DFT results

Q: What does r2SCAN meta-GGA give for IrO(OH) (space group R3m)?
A: The formation energy from the elements is -0.8 eV/atom.

Task: estimate the DFT-LDA result for Li2CN2 (space group I4/mmm) (+1.5% (001) biaxial strain).
Answer: calculated smallest valence-to-conduction band gap at the same k-point 3.379 eV

Task: estimate the r2SCAN+D4 result for the copper gold chloride CuAuCl4 (space group Pccm).
Answer: formation energy from the elements -0.6 eV/atom

Q: What does HSE06 hybrid DFT give for GeCl2 (space group P-3)?
A: The calculated E_g^dir is 3.61 eV.

Q: What does r2SCAN+U give for the rubidium barium chromium fluoride RbBa2Cr2F11 (space group I4/mmm)?
A: The formation energy from the elements is -3.5 eV/atom.

Task: estimate the r2SCAN meta-GGA result for the cesium telluride Cs2Te (space group Cmcm).
Answer: magnetic moment 0.0 μB per atom

In experiments on GeO2 (P42/mnm), the band gap is 4.68 eV (rutile).
Task: estimate the SCAN result for rutile GeO2 (space group P42/mnm).
Answer: calculated VBM–CBM gap 2.2 eV

Q: What does r2SCAN+rVV10 give for the lanthanum iodide LaI5 (space group P21/m)?
A: The electron density-of-states effective mass is 3.21 m0, the electron effective mass in the lightest direction is 0.57 m0, the heaviest principal electron mass is 22.17 m0, the vertical energy gap from the conduction band edge to the next band up is 1.34 eV, the density of states effective mass of holes m_dh is 1.28 m0 and the lowest hole effective mass in any crystal direction is 0.33 m0.

Q: What does r2SCAN meta-GGA give for Th2Ni2In (space group P4/mbm)?
A: The theoretical density is 10.71 g/cm3, the energy above the lowest-energy combination of other phases is -60 meV atom⁻¹, the cohesive energy (E_coh) is 5.25 eV/atom and the DOS at E_F is 0.73 per eV per atom.

Task: estimate the r2SCAN meta-GGA result for the lutetium gold germanide LuAuGe (space group F-43m).
Answer: theoretical density 11.28 g/cm3, energy above the lowest-energy combination of other phases 40 meV atom⁻¹, cohesive energy (E_coh) 4.66 eV/atom and DOS at E_F 0.005 per eV per atom

Task: estimate the GGA-PBE result for perovskite KMgF3 (space group Pm-3m) (at 9 GPa) (remark: doubtful).
Answer: reciprocal of the direction-averaged inverse hole effective mass 2.414 m0

Experiment gives NiCr2O4 (spinel, Fd-3m) a density of 5.27 g/cm³.
Task: estimate the r2SCAN meta-GGA result for NiCr2O4 (space group C2/m).
Answer: theoretical density 5.29 g/cm3 and cohesive energy (E_coh) 5.33 eV/atom